Simulation summary

Task: estimate the DFT (r2SCAN) result for Sc3Ni2Ru (space group P4/mmm).
Answer: ε<sub>2</sub> at 3 eV excluding the intraband (Drude) term 13 and ε<sub>2</sub> at 5 eV excluding the intraband (Drude) term 12

Task: estimate the DFT (r2SCAN) result for SnSiO<sub>4</sub> (space group I-4, #82) (pressure: 5 GPa).
Answer: lowest optical phonon frequency at Γ (imaginary shown as negative) 134.0 cm⁻¹

Task: estimate the r2SCAN+rVV10 result for Fm-3m Pt(111) on R-3m Al4C3(0001).
Answer: d<sub>min</sub> (film–substrate) 2.21 Å and interfacial dipole 2.21 eV

Q: What does DFT (r2SCAN) give for AgHg<sub>2</sub>AlS<sub>4</sub> (space group I-42m, #121) (remark: doubtful)?
A: The hole eff. mass (directional harmonic avg.) is 1.106 m0.

Task: estimate the DFT (r2SCAN) result for Pd9Te4 (space group P21/c).
Answer: elastic modulus c<sub>44</sub> 33.9 GPa, elastic modulus c<sub>55</sub> 26.4 GPa, elastic modulus c<sub>66</sub> 20.4 GPa, elastic modulus c<sub>15</sub> -4.8 GPa, elastic modulus c<sub>25</sub> -1.8 GPa and elastic modulus c<sub>35</sub> -6.1 GPa

Task: estimate the DFT (r2SCAN) result for LiSm<sub>2</sub>FeO<sub>6</sub> (space group P2<sub>1</sub>/c, #14) (remark: 4f levels left out).
Answer: calculated band-gap energy 1.52 eV

Q: What does r2SCAN+rVV10 give for tantalum diboride (0001) (P6/mmm) on top of Nb<sub>4</sub>AlC<sub>3</sub>(0001) (P6<sub>3</sub>/mmc)?
A: The separation work is 5.86 J m-2, the d<sub>min</sub> (film–substrate) is 3.04 Å and the contact potential difference V<sub>CPD</sub> is 0.30 eV.

Task: estimate the DFT (r2SCAN) result for FrV<sub>2</sub>SbO<sub>8</sub> (space group P-3, #147).
Answer: ab-plane effective electron mass 2.5 m0 and conduction-band effective mass along c 39 m0